| Formula | Symmetry | System | Method | Remark | net magnetic moment μ [μ_B/atom] |
|---|---|---|---|---|---|
| W<sub>3</sub>Fe<sub>5</sub> | #123 | at a pressure of 1.5 GPa | LDA | - | 1.00 |
| Y2Sc4Al3C3 | C2/c | - | r2SCAN | - | 0.08 |
| monoclinic NaSe3TlU | P21/m | - | r2SCAN+rVV10 | - | 0.33 |
| Ta<sub>2</sub>Cr<sub>2</sub>AlC<sub>3</sub> | #194 | +1% (0001) biaxial strain, out-of-plane dimension fixed | MGGAC | - | 0.40 |
| FeTa<sub>3</sub>(PO<sub>4</sub>)<sub>6</sub> | #146 | - | r2SCAN+U | - | 0.15 |
| CAsON<sub>2</sub>S<sub>2</sub>F<sub>5</sub> | #14 | - | r2SCAN | - | 0.00 |
| Mn<sub>7</sub>PdN<sub>2</sub> | #123 | - | r2SCAN | the magnetic order is undecided | 1.01 |
| Cd<sub>2</sub>Fe<sub>3</sub>Si | #166 | under biaxial strain of +2.4% in the (0001) plane | LDA | - | 0.89 |